Simulation summary

crystal & space group & functional & states at the Fermi level [per eV per atom] \\
\hline
copper magnesium sulfide Cu$_6$MgS$_6$ & R-3m & DFT (r2SCAN) & 0.38 \\
Ca$_8$Cu$_2$Zn intermetallic & Cm & DFT (r2SCAN) & 0.74 \\
yttrium zinc antimonide Y$_5$Zn$_2$Sb & I4/mcm & DFT (r2SCAN) & 0.62 \\
LaCrGa5 & P4/mmm & DFT (r2SCAN) & 0.33 \\
dinickel silicide & Pmmn & DFT (r2SCAN) & 0.36 \\
Cr$_2$Ni$_6$Ru intermetallic & C2/m & DFT (r2SCAN) & 1.06 \\
Hf$_7$Bi intermetallic & I4/mmm & DFT (r2SCAN) & 0.92 \\
nickel niobium antimonide Ni$_2$NbSb & P6$_3$/mmc & DFT (r2SCAN) & 0.24 \\